r2SCAN+rVV10 predicts that C10H12F2O2S (P21) has a nearest-neighbour H–O distance of 0.98 angstrom, a nearest-neighbour C–H distance of 1.08 angstrom, a nearest-neighbour C–F distance of 1.37 angstrom, a shortest C–C bond length of 1.39 angstrom and a nearest-neighbour O–S distance of 1.51 angstrom.

r2SCAN meta-GGA gives Co$_{5}$Ru (Cm) a net spin moment of 1.58 μB/atom.

r2SCAN+U+rVV10 gives MnF$_{4}$ (Pnma) a density of states effective mass for electrons of 5.9 m_0, a CB effective density of states at 300 K of 3.6e+20 cm⁻³, an energy separation to the next conduction band of the same spin of 0.00 eV, a hole effective mass m$_{p}$* of 19 m_0, a hole DOS mass m$_{dh}$ of 24 m_0 and a N$_{v}$ at 300 K of 2.9e+21 cm⁻³.

r2SCAN+rVV10 predicts that Cs$_{2}$Ag$_{2}$PaSe$_{4}$ (C2/m) has a ΔH$_{f}$ of -1.21 eV atom⁻¹.